Simulation summary

crystal; symmetry; method; unit cell volume [Å³]; number of formula units Z
monoclinic InGaPAs; Pm; DFT-LDA; 281.8; 3